First-principles data

tetragonal Ag2B (space group P42/mnm)
functional: PET-MAD-S 1.6 (machine-learned potential)
volume of the conventional unit cell: 92.14 Å³
number of formula units Z: 2
volume per atom: 15.36 Å³

triclinic CuAg2GeSe2Te2 (space group P1)
functional: DFT-PBEsol
volume of the conventional unit cell (16 atoms): 422.3 Å³

Mg2InCuAl3Ge2 (space group Amm2)
functional: PET-OMat-S (machine-learned potential)
volume of the conventional unit cell (18 atoms): 332.3 Å³

tetragonal AlNi2Ti2 (space group P42/mnm)
functional: DFT-r2SCAN
volume of the conventional unit cell (20 atoms): 275.4 Å³